DFT results

compound & space group & method & share of Se p in the states at the Fermi level [%] \\
\hline
monoclinic sodium magnesium manganese selenide Na$_{5}$Mg$_{3}$Mn$_{2}$Se$_{10}$ & C2/m, monoclinic & r2SCAN & 95 \\
K2TaNbSe6 & Cm & r2SCAN+rVV10 & 71 \\